- GaAgSeTe (P3m1): PET-MAD-S 1.6 (machine-learned potential) conventional cell volume 113.1 Å³, number of formula units Z 1
- SnPbF₄ (Aem2): r²SCAN+rVV10 conventional cell volume 384.2 Å³, number of formula units Z 4, volume per atom 16.01 Å³